Calculated properties

r²SCAN gives ZnGaCr4S8 (F-43m) a unit-cell volume of 1006 Å³ and a number of atoms in the cell of 56.
r²SCAN predicts that Li6 N14 Ta7 (R-3, No. 148) has a unit-cell volume (hexagonal axes, Z = 3) of 874.0 Å³.
r²SCAN predicts that La1 Mn1 N3 (P-1, No. 2) has a unit-cell volume of 135.8 Å³ and a number of formula units Z of 2.
PBEsol gives Sc4Zr7Pb2B20 (P-6m2) a unit-cell volume of 374.9 Å³ and a number of formula units Z of 1.
r²SCAN+SOC predicts that Ag4SrAs2 (R-3m) has a unit-cell volume (hexagonal axes) of 440.5 Å³ and a number of atoms in the cell of 21.
r²SCAN predicts that Ho2 La1 Si4 (Immm, No. 71) has a unit-cell volume of 297.8 Å³, a number of formula units Z of 2 and a volume per atom of 21.27 Å³.
r²SCAN+rVV10 predicts that AgMgI3 (P-31m) has a unit-cell volume (Z = 2) of 336.1 Å³.
PBEsol gives Fe1 Ru2 V1 (Fm-3m, No. 225) a unit-cell volume of 206.3 Å³, a number of formula units Z of 4 and a volume per atom of 12.89 Å³.
r²SCAN gives Co4 Ge3 In1 (R3, No. 146) a unit-cell volume (hexagonal axes, Z = 3) of 316.1 Å³.
r²SCAN+rVV10 predicts that Sc3Se3S (I4132) has a unit-cell volume of 1215 Å³ and a number of atoms in the cell of 56.
r²SCAN+rVV10 gives I1 K1 Mg4 Te4 (P2_13, No. 198) a unit-cell volume (Z = 4) of 1375 Å³.
PET-OMAD-S (machine-learned potential) gives Cd1 Mg4 Rh1 (P4/mmm, No. 123) (remark: doubtful: it relaxed to a cell whose proportions differ from the given one's by over 8%) a unit-cell volume of 110.5 Å³ and a number of formula units Z of 1.